Computed values

Within r2SCAN+U+rVV10 shifted to the HSE06 gap, orthorhombic MoN$_{2}$F$_{5}$ (space group Immm) is found to have a calculated onset above band gap of 0.14 eV, an onset of direct absorption at 10 per μm of 3.77 eV, a direct absorption at 589 nm of 0.00 per μm and an efficiency of an ideal solar cell 0.5 μm thick by direct absorption of 2.4 %.
Within r2SCAN+rVV10 shifted to the HSE06 gap, orthorhombic AlFeH$_{3}$ (space group Cmcm) is found to have a calculated onset above band gap of 0.02 eV, an onset of direct absorption at 10 per μm of 1.22 eV, a direct absorption at 589 nm of 2.8 per μm and an efficiency of an ideal solar cell 0.5 μm thick by direct absorption of 31.8 %.
Within r2SCAN+U shifted to the HSE06 gap, monoclinic Fe$_{3}$P$_{4}$O$_{14}$ (space group P2$_{1}$/c) is found to have a calculated onset above band gap of 0.00 eV, an onset of direct absorption at 10 per μm of 1.51 eV, a direct absorption at 589 nm of 0.00 per μm and an efficiency of an ideal solar cell 0.5 μm thick by direct absorption of 12.0 %.
Within r2SCAN shifted to the HSE06 gap, β-Rh$_{2}$O$_{3}$ is found to have a calculated onset above band gap of 0.08 eV, an onset of direct absorption at 10 per μm of 2.88 eV, a direct absorption at 589 nm of 0.00 per μm and an efficiency of an ideal solar cell 0.5 μm thick by direct absorption of 12.3 %.
Within r2SCAN+U shifted to the HSE06 gap, monoclinic FeCo$_{3}$Ca$_{6}$O$_{12}$ (space group C2) is found to have a calculated onset above band gap of 0.18 eV, an onset of direct absorption at 10 per μm of 3.64 eV, a direct absorption at 589 nm of 0.00 per μm and an efficiency of an ideal solar cell 0.5 μm thick by direct absorption of 7.2 %.
Within r2SCAN shifted to the HSE06 gap, monoclinic PdAgF$_{4}$ (space group P2$_{1}$/c) is found to have a calculated onset above band gap of 0.14 eV, an onset of direct absorption at 10 per μm of 1.61 eV, a direct absorption at 589 nm of 21 per μm and an efficiency of an ideal solar cell 0.5 μm thick by direct absorption of 29.4 %.
orthorhombic BiCdSrK$_{2}$Sb (space group Pmc2$_{1}$) was studied in r2SCAN+rVV10 shifted to the HSE06 gap, where its calculated onset above band gap equals 0.12 eV, its onset of direct absorption at 10 per μm equals 1.77 eV, its direct absorption at 589 nm equals 16 per μm and its efficiency of an ideal solar cell 0.5 μm thick by direct absorption equals 14.0 %.
RbAuBr2Cl2 (space group C2/c) was studied in r2SCAN+rVV10 shifted to the HSE06 gap, where its calculated onset above band gap equals 0.06 eV, its onset of direct absorption at 10 per μm equals 2.50 eV, its direct absorption at 589 nm equals 0.00 per μm and its efficiency of an ideal solar cell 0.5 μm thick by direct absorption equals 12.4 %.
monoclinic PaGaBr$_{6}$ (space group C2/m) was studied in r2SCAN+rVV10 shifted to the HSE06 gap, where its calculated onset above band gap equals 0.42 eV, its onset of direct absorption at 10 per μm equals 3.04 eV, its direct absorption at 589 nm equals 0.00 per μm and its efficiency of an ideal solar cell 0.5 μm thick by direct absorption equals 6.8 %.